Computed values

monoclinic CaTiSi2O7 (C2), conduction-band electrons by HSE06+SOC (remark: The electrons are so heavy that they may hop rather than move in bands, which the calculation assumes) → thermopower at 600 K for a doping level of 1e+18 cm⁻³ -853 uV/K, thermopower at 600 K for a doping level of 1e+19 cm⁻³ -655 uV/K, thermopower at 600 K for a doping level of 1e+20 cm⁻³ -456 uV/K, thermopower at 600 K for a doping level of 1e+21 cm⁻³ -261 uV/K
orthorhombic Ba2PtO3 (Immm), conduction-band electrons by r2SCAN+SOC (remark: The undoped crystal's own electrons and holes change the coefficient by 10 μV/K or more up to 10¹⁹ per cm³ at 600 K and up to 10²⁰ at 900 K, and the second set's often at heavier doping and lower temperature too. Those values hang on the gap, and on giving electrons and holes the same relaxation time. r2SCAN usually makes a gap too narrow. HSE06 gives these bands a gap of 1.71 eV) → thermopower at 600 K for a doping level of 1e+18 cm⁻³ -314 uV/K, thermopower at 600 K for a doping level of 1e+19 cm⁻³ -390 uV/K, thermopower at 600 K for a doping level of 1e+20 cm⁻³ -271 uV/K, thermopower at 600 K for a doping level of 1e+21 cm⁻³ -89 uV/K
cubic TiPtSi (F-43m), p-type carriers by HSE06+SOC → thermopower at 600 K for a doping level of 1e+18 cm⁻³ 714 uV/K, thermopower at 600 K for a doping level of 1e+19 cm⁻³ 516 uV/K, thermopower at 600 K for a doping level of 1e+20 cm⁻³ 320 uV/K, thermopower at 600 K for a doping level of 1e+21 cm⁻³ 144 uV/K
trigonal Ba2H3Br (P-3m1), conduction-band electrons by HSE06+SOC → thermopower at 600 K for a doping level of 1e+18 cm⁻³ -621 uV/K, thermopower at 600 K for a doping level of 1e+19 cm⁻³ -424 uV/K, thermopower at 600 K for a doping level of 1e+20 cm⁻³ -234 uV/K, thermopower at 600 K for a doping level of 1e+21 cm⁻³ -100 uV/K
w-BN (P63mc), electrons by r2SCAN+SOC → thermopower at 600 K for a doping level of 1e+18 cm⁻³ -531 uV/K, thermopower at 600 K for a doping level of 1e+19 cm⁻³ -334 uV/K, thermopower at 600 K for a doping level of 1e+20 cm⁻³ -152 uV/K
β-MoO3 (P21/c), electrons by HSE06+SOC → thermopower at 600 K for a doping level of 1e+18 cm⁻³ -692 uV/K, thermopower at 600 K for a doping level of 1e+19 cm⁻³ -494 uV/K, thermopower at 600 K for a doping level of 1e+20 cm⁻³ -296 uV/K, thermopower at 600 K for a doping level of 1e+21 cm⁻³ -108 uV/K
tetragonal SrCaCr2O8 (I-4m2), p-type carriers by r2SCAN+SOC (remark: The holes are so heavy that they may hop rather than move in bands, which the calculation assumes) → thermopower at 600 K for a doping level of 1e+18 cm⁻³ 858 uV/K, thermopower at 600 K for a doping level of 1e+19 cm⁻³ 660 uV/K, thermopower at 600 K for a doping level of 1e+20 cm⁻³ 462 uV/K, thermopower at 600 K for a doping level of 1e+21 cm⁻³ 268 uV/K
orthorhombic Ag5(AsO4)F2 (Amm2), p-type carriers by r2SCAN+SOC (remark: The undoped crystal's own electrons and holes change the coefficient by 10 μV/K or more up to 10²⁰ per cm³ at 300 K, up to 10²⁰ at 600 K and up to 10²¹ at 900 K, and the second set's often at heavier doping and lower temperature too. Those values, of which some even have their sign reversed, hang on the gap, and on giving electrons and holes the same relaxation time. r2SCAN usually makes a gap too narrow. HSE06 gives these bands a gap of 1.15 eV) → thermopower at 600 K for a doping level of 1e+18 cm⁻³ -68 uV/K, thermopower at 600 K for a doping level of 1e+19 cm⁻³ -56 uV/K, thermopower at 600 K for a doping level of 1e+20 cm⁻³ 81 uV/K, thermopower at 600 K for a doping level of 1e+21 cm⁻³ 140 uV/K
Na3AgO2 (Ibam), electrons by HSE06+SOC → thermopower at 600 K for a doping level of 1e+18 cm⁻³ -530 uV/K, thermopower at 600 K for a doping level of 1e+19 cm⁻³ -334 uV/K, thermopower at 600 K for a doping level of 1e+20 cm⁻³ -152 uV/K
rhombohedral La3RhO6 (R-3), p-type carriers by r2SCAN+SOC (remark: The undoped crystal's own electrons and holes change the coefficient by 10 μV/K or more up to 10¹⁸ per cm³ at 900 K, and the second set's often at heavier doping and lower temperature too. Those values hang on the gap, and on giving electrons and holes the same relaxation time. r2SCAN usually makes a gap too narrow. HSE06 gives these bands a gap of 3.23 eV; The holes are so heavy that they may hop rather than move in bands, which the calculation assumes) → thermopower at 600 K for a doping level of 1e+18 cm⁻³ 787 uV/K, thermopower at 600 K for a doping level of 1e+19 cm⁻³ 588 uV/K, thermopower at 600 K for a doping level of 1e+20 cm⁻³ 390 uV/K, thermopower at 600 K for a doping level of 1e+21 cm⁻³ 188 uV/K
cubic caesium potassium antimonide, conduction-band electrons by HSE06+SOC → thermopower at 600 K for a doping level of 1e+18 cm⁻³ -398 uV/K, thermopower at 600 K for a doping level of 1e+19 cm⁻³ -227 uV/K, thermopower at 600 K for a doping level of 1e+20 cm⁻³ -140 uV/K
rhombohedral MgGa2SnO6 (R3), p-type carriers by HSE06+SOC → thermopower at 600 K for a doping level of 1e+18 cm⁻³ 825 uV/K, thermopower at 600 K for a doping level of 1e+19 cm⁻³ 627 uV/K, thermopower at 600 K for a doping level of 1e+20 cm⁻³ 429 uV/K, thermopower at 600 K for a doping level of 1e+21 cm⁻³ 236 uV/K
tetragonal CsAs4F13 (I-4), p-type carriers by r2SCAN+SOC (remark: The holes are so heavy that they may hop rather than move in bands, which the calculation assumes) → thermopower at 600 K for a doping level of 1e+18 cm⁻³ 779 uV/K, thermopower at 600 K for a doping level of 1e+19 cm⁻³ 580 uV/K, thermopower at 600 K for a doping level of 1e+20 cm⁻³ 382 uV/K, thermopower at 600 K for a doping level of 1e+21 cm⁻³ 183 uV/K
Ca2MgO3 (Immm), holes by HSE06+SOC → thermopower at 600 K for a doping level of 1e+18 cm⁻³ 722 uV/K, thermopower at 600 K for a doping level of 1e+19 cm⁻³ 524 uV/K, thermopower at 600 K for a doping level of 1e+20 cm⁻³ 331 uV/K, thermopower at 600 K for a doping level of 1e+21 cm⁻³ 165 uV/K
monoclinic SrSnV2O8 (C2/c), p-type carriers by r2SCAN+SOC → thermopower at 600 K for a doping level of 1e+18 cm⁻³ 780 uV/K, thermopower at 600 K for a doping level of 1e+19 cm⁻³ 582 uV/K, thermopower at 600 K for a doping level of 1e+20 cm⁻³ 384 uV/K, thermopower at 600 K for a doping level of 1e+21 cm⁻³ 191 uV/K
trigonal Rb2PtC2 (P-3m1), p-type carriers by HSE06+SOC → thermopower at 600 K for a doping level of 1e+18 cm⁻³ 724 uV/K, thermopower at 600 K for a doping level of 1e+19 cm⁻³ 525 uV/K, thermopower at 600 K for a doping level of 1e+20 cm⁻³ 326 uV/K, thermopower at 600 K for a doping level of 1e+21 cm⁻³ 116 uV/K